{"compound": "MgBeSn2P4", "space_group": "I-4, #82", "method": "r2SCAN+rVV10", "total magnetic moment [μB per formula unit]": 0.00}
{"compound": "Zr4Mo3Tc5", "space_group": "P-6m2, #187", "method": "DFT-r2SCAN", "total magnetic moment [μB per formula unit]": 0.00}
{"compound": "InGa3Se6", "space_group": "P-3m1", "method": "r2SCAN+rVV10", "total magnetic moment [μB per formula unit]": 0.00}
{"compound": "Cs2Ni(PO4)(OH)", "space_group": "Cc, #9", "method": "DFT-r2SCAN", "remark": "the magnetic order is undecided", "total magnetic moment [μB per formula unit]": 2.0}
{"compound": "TmCd3", "space_group": "Pm-3m", "method": "DFT-r2SCAN", "remark": "another spin order may be lower", "total magnetic moment [μB per formula unit]": 1.35}
{"compound": "TiAuZn", "space_group": "P4mm, #99", "method": "DFT-PBEsol", "remark": "doubtful: two programs disagree under PBEsol", "total magnetic moment [μB per formula unit]": 0.20}
{"compound": "Pb4Cu3OsO12", "space_group": "R3, #146", "method": "DFT-r2SCAN", "total magnetic moment [μB per formula unit]": 0.26}
{"compound": "TiNbMoCo", "space_group": "F-43m, #216", "method": "PBEsol+SOC", "total magnetic moment [μB per formula unit]": 0.24}
{"compound": "Hf3TiFe2", "space_group": "Amm2, #38", "method": "PBEsol+SOC", "remark": "another spin order may be lower", "total magnetic moment [μB per formula unit]": 0.73}
{"compound": "La4Te2Br3", "space_group": "P-3m1, #164", "method": "r2SCAN+rVV10", "total magnetic moment [μB per formula unit]": 0.00}
{"compound": "FeSbS", "space_group": "P21/c, #14", "method": "r2SCAN+rVV10", "total magnetic moment [μB per formula unit]": 0.00}
{"compound": "TiPo", "space_group": "P63/mmc, #194", "method": "DFT-r2SCAN", "total magnetic moment [μB per formula unit]": 0.00}